Simulation summary

| compound | symmetry | theory | result |
|---|---|---|---|
| Mg3Ti2TaN6 | C2/m | DFT-r2SCAN | energy above the hull (EAH) 19 meV per atom; crystal binding energy relative to isolated atoms 5.76 eV/atom; total DOS at the Fermi energy 0.21 per eV per atom; unrenormalized Sommerfeld coefficient γ0 6.0 mJ/(mol K²); density 6.00 g/cc; formation energy with SOC -1.491 eV/atom |
| tetragonal AlNi₆V | P4/mmm, no. 123 | DFT-r2SCAN | energy above the hull (EAH) 0.0 meV per atom; crystal binding energy relative to isolated atoms 4.87 eV/atom; total DOS at the Fermi energy 0.15 per eV per atom; unrenormalized Sommerfeld coefficient γ0 2.80 mJ/(mol K²); density 8.21 g/cc |
| rhombohedral MnV₃ | R3̄m, no. 166 | DFT-r2SCAN | energy above the hull (EAH) 38 meV per atom; crystal binding energy relative to isolated atoms 4.38 eV/atom; total DOS at the Fermi energy 0.77 per eV per atom; unrenormalized Sommerfeld coefficient γ0 7.28 mJ/(mol K²); density 6.66 g/cc |
| monoclinic Au₉Pd₃Ba | C2/m, no. 12 | DFT-r2SCAN | energy above the hull (EAH) 21 meV per atom; crystal binding energy relative to isolated atoms 3.75 eV/atom; total DOS at the Fermi energy 0.33 per eV per atom; unrenormalized Sommerfeld coefficient γ0 10.0 mJ/(mol K²); density 14.98 g/cc; formation energy with SOC -0.268 eV/atom |
| Sr12RhPd6 | R-3 | DFT-r2SCAN | energy above the hull (EAH) 84 meV per atom; crystal binding energy relative to isolated atoms 3.09 eV/atom; total DOS at the Fermi energy 0.53 per eV per atom; unrenormalized Sommerfeld coefficient γ0 23.8 mJ/(mol K²); density 4.43 g/cc |
| orthorhombic AgGd₂Si₃ | Imm2, no. 44 | DFT-r2SCAN | energy above the hull (EAH) 0.0 meV per atom; crystal binding energy relative to isolated atoms 4.79 eV/atom; total DOS at the Fermi energy 0.38 per eV per atom; unrenormalized Sommerfeld coefficient γ0 5.40 mJ/(mol K²); density 6.93 g/cc |
| PdAu2In6 | Immm | DFT-r2SCAN | energy above the hull (EAH) 0.0 meV per atom; crystal binding energy relative to isolated atoms 3.19 eV/atom; total DOS at the Fermi energy 0.31 per eV per atom; unrenormalized Sommerfeld coefficient γ0 6.48 mJ/(mol K²); density 9.57 g/cc; formation energy with SOC -0.389 eV/atom |
| rhombohedral Cr₃CoNa₃Se₈ | R3̄m, no. 166 | DFT-r2SCAN | energy above the hull (EAH) 47 meV per atom; crystal binding energy relative to isolated atoms 3.48 eV/atom; total DOS at the Fermi energy 0.27 per eV per atom; unrenormalized Sommerfeld coefficient γ0 9.6 mJ/(mol K²); density 4.75 g/cc |
| V2W6Al | C2/m | DFT-r2SCAN | energy above the hull (EAH) 89 meV per atom; crystal binding energy relative to isolated atoms 6.78 eV/atom; total DOS at the Fermi energy 0.67 per eV per atom; unrenormalized Sommerfeld coefficient γ0 14.31 mJ/(mol K²); density 14.93 g/cc; formation energy with SOC -0.028 eV/atom |
| SrIr3Si2 | Imma | DFT-r2SCAN | energy above the hull (EAH) 0.0 meV per atom; crystal binding energy relative to isolated atoms 6.26 eV/atom; total DOS at the Fermi energy 0.29 per eV per atom; unrenormalized Sommerfeld coefficient γ0 4.08 mJ/(mol K²); density 12 g/cc; formation energy with SOC -0.816 eV/atom |
| tetragonal InZnIr₂Co₂Zr₂ | P4̄m2, no. 115 | DFT-r2SCAN | energy above the hull (EAH) 65 meV per atom; crystal binding energy relative to isolated atoms 5.38 eV/atom; total DOS at the Fermi energy 0.28 per eV per atom; unrenormalized Sommerfeld coefficient γ0 5.28 mJ/(mol K²); density 11.38 g/cc; formation energy with SOC -0.506 eV/atom |
| rhombohedral Pd₂IrRu | R3m, no. 160 | DFT-r2SCAN | energy above the hull (EAH) 80 meV per atom; crystal binding energy relative to isolated atoms 5.35 eV/atom; total DOS at the Fermi energy 1.19 per eV per atom; unrenormalized Sommerfeld coefficient γ0 11.20 mJ/(mol K²); density 14.61 g/cc; formation energy with SOC 0.048 eV/atom |
| Mg2Au3Bi | P4/mmm | DFT-r2SCAN | energy above the hull (EAH) 81 meV per atom; crystal binding energy relative to isolated atoms 3.03 eV/atom; total DOS at the Fermi energy 0.35 per eV per atom; unrenormalized Sommerfeld coefficient γ0 4.92 mJ/(mol K²); density 11.89 g/cc; formation energy with SOC -0.343 eV/atom |
| GdYPI2 | P3m1 | r2SCAN+rVV10 | energy above the hull (EAH) 0.0 meV per atom; crystal binding energy relative to isolated atoms 4.77 eV/atom; total DOS at the Fermi energy 0.26 per eV per atom; unrenormalized Sommerfeld coefficient γ0 3.05 mJ/(mol K²); density 5.71 g/cc; formation energy with SOC -1.742 eV/atom |
| monoclinic K₆O₃F | P2₁/m, no. 11 | DFT-r2SCAN | energy above the hull (EAH) 90 meV per atom; crystal binding energy relative to isolated atoms 2.88 eV/atom; total DOS at the Fermi energy 0.67 per eV per atom; unrenormalized Sommerfeld coefficient γ0 15.7 mJ/(mol K²); density 2.31 g/cc |
| orthorhombic RhY₃Si₂ | Pnma, no. 62 | DFT-r2SCAN | energy above the hull (EAH) 16 meV per atom; crystal binding energy relative to isolated atoms 5.44 eV/atom; total DOS at the Fermi energy 0.48 per eV per atom; unrenormalized Sommerfeld coefficient γ0 6.72 mJ/(mol K²); density 5.21 g/cc |
| trigonal Ni₂HgS₃ | P3̄m1, no. 164 | DFT-r2SCAN | energy above the hull (EAH) 0.0 meV per atom; crystal binding energy relative to isolated atoms 3.51 eV/atom; total DOS at the Fermi energy 0.18 per eV per atom; unrenormalized Sommerfeld coefficient γ0 2.52 mJ/(mol K²); density 6.76 g/cc; formation energy with SOC -0.402 eV/atom |
| tetragonal Ga₂TiHf | I4₁md, no. 109 | DFT-r2SCAN | energy above the hull (EAH) 42 meV per atom; crystal binding energy relative to isolated atoms 4.71 eV/atom; total DOS at the Fermi energy 0.35 per eV per atom; unrenormalized Sommerfeld coefficient γ0 3.36 mJ/(mol K²); density 8.67 g/cc; formation energy with SOC -0.524 eV/atom |
| tetragonal IrRh₃ | I4/mmm, no. 139 | DFT-r2SCAN | energy above the hull (EAH) 3 meV per atom; crystal binding energy relative to isolated atoms 5.88 eV/atom; total DOS at the Fermi energy 1.10 per eV per atom; unrenormalized Sommerfeld coefficient γ0 10.36 mJ/(mol K²); density 15.05 g/cc; formation energy with SOC -0.026 eV/atom |
| Ti3Pd4Al | Pmma | DFT-r2SCAN | energy above the hull (EAH) 42 meV per atom; crystal binding energy relative to isolated atoms 4.88 eV/atom; total DOS at the Fermi energy 0.77 per eV per atom; unrenormalized Sommerfeld coefficient γ0 14.48 mJ/(mol K²); density 8.12 g/cc |
| rhombohedral PdNa₃Br₆ | R3̄, no. 148 | r2SCAN+rVV10 | energy above the hull (EAH) 67 meV per atom; crystal binding energy relative to isolated atoms 2.83 eV/atom; total DOS at the Fermi energy 0.55 per eV per atom; unrenormalized Sommerfeld coefficient γ0 13.0 mJ/(mol K²); density 3.92 g/cc |
| orthorhombic FeMn₃ | Immm, no. 71 | DFT-r2SCAN | energy above the hull (EAH) 47 meV per atom; crystal binding energy relative to isolated atoms 3.54 eV/atom; total DOS at the Fermi energy 0.76 per eV per atom; unrenormalized Sommerfeld coefficient γ0 7.12 mJ/(mol K²); density 7.28 g/cc |
| monoclinic SnHgCu₂Se₂S₂ | C2, no. 5 | DFT-r2SCAN | energy above the hull (EAH) 20 meV per atom; crystal binding energy relative to isolated atoms 3.17 eV/atom; total DOS at the Fermi energy 0.005 per eV per atom; unrenormalized Sommerfeld coefficient γ0 0.104 mJ/(mol K²); density 6.05 g/cc; formation energy with SOC -0.360 eV/atom |
| monoclinic IrPdTe₄ | P2/m, no. 10 | r2SCAN+rVV10 | energy above the hull (EAH) 1 meV per atom; crystal binding energy relative to isolated atoms 4.02 eV/atom; total DOS at the Fermi energy 0.33 per eV per atom; unrenormalized Sommerfeld coefficient γ0 4.62 mJ/(mol K²); density 9.12 g/cc; formation energy with SOC -0.339 eV/atom |